{"compound": "fcc calcium", "system": "+1% equibiaxial strain in (111)", "method": "DFT-PBE", "remark": "doubtful", "Drude plasma energy (mean over directions) [eV]": 4.547, "Drude plasma energy (in the basal plane) [eV]": 4.683}
{"compound": "lanthanum aluminum germanide", "space_group": "I4_1md", "system": "+2.4% equibiaxial strain in (001)", "method": "DFT (r2SCAN)", "remark": "doubtful", "Drude plasma energy (mean over directions) [eV]": 1.917, "Drude plasma energy (along c) [eV]": 1.597, "resistivity times mean free path, ρλ (mean over directions) [10⁻¹⁶ Ω m²]": 64.37, "resistivity times mean free path, ρλ (along c) [10⁻¹⁶ Ω m²]": 91.03}
{"compound": "kotulskite (PdTe)", "space_group": "P63/mmc", "system": "-0.75% biaxial strain in the (0001) plane", "method": "DFT-PBEsol", "remark": "doubtful: the k-mesh, or the interpolation on it, may be too coarse", "Drude plasma energy (mean over directions) [eV]": 5.819, "Drude plasma energy (in the basal plane) [eV]": 5.269, "Drude plasma energy (along c) [eV]": 6.786, "resistivity times mean free path, ρλ (mean over directions) [10⁻¹⁶ Ω m²]": 9.857, "resistivity times mean free path, ρλ (in the basal plane) [10⁻¹⁶ Ω m²]": 12.55, "resistivity times mean free path, ρλ (along c) [10⁻¹⁶ Ω m²]": 6.898}